At the r2SCAN level, BaIr4In12 (space group Im-3m) shows an E above hull of 102 meV per atom, a cohesive energy per atom of 3.75 eV atom⁻¹, a total DOS at the Fermi energy of 0.49 per eV per atom, a bare Sommerfeld coefficient of 19.7 mJ/(mol K²), a crystal density of 6.96 g/cm^3 and an energy of formation including the spin-orbit interaction of -0.261 eV atom⁻¹. At the r2SCAN level, orthorhombic YFe6Ge6 (space group Immm) shows an E above hull of 4 meV per atom, a cohesive energy per atom of 4.47 eV atom⁻¹, a total DOS at the Fermi energy of 0.37 per eV per atom, a bare Sommerfeld coefficient of 11.4 mJ/(mol K²) and a crystal density of 7.70 g/cm^3.